{"compound": "cubic HfO2", "space_group": "Fm-3m", "system": "at 6 GPa", "method": "GGA-PBE", "remark": "doubtful", "ε(0)": 35.3, "experiment": "HfO2 (Fm-3m) at ambient pressure: static permittivity = 22 (single crystal, 298 K, stabilized with 15% yttria)"}
{"compound": "zinc-blende AlAs", "space_group": "F-43m", "method": "GGA-PBE", "ε(0)": 11.6, "experiment": "static permittivity = 10.1 (zincblende, 300 K)"}